Computed values

## MnFe3Se4 (space group P-42m)
PBEsol results
magnetic moment: 0.24 μB per formula unit

## NbSI2 (space group C2)
r2SCAN+D4 results
magnetic moment: 0.00 μB per formula unit

## Sr2BeN2 (space group C2/m)
HSE06 results
magnetic moment: 0.00 μB per formula unit

## BaIr2Si2 (space group I4/mmm)
r2SCAN results
magnetic moment: 0.00 μB per formula unit

## Sr2LaAl2NbO9 (space group P-3m1)
r2SCAN results
magnetic moment: 0.00 μB per formula unit

## PrMgCo4 (space group F-43m)
r2SCAN results
remark: 4f moments left out
magnetic moment: 5.60 μB per formula unit

## KBaRe2O6 (space group P4/mmm)
r2SCAN results
magnetic moment: 0.00 μB per formula unit

## KSnAs (space group P63mc)
r2SCAN+rVV10 results
magnetic moment: 0.00 μB per formula unit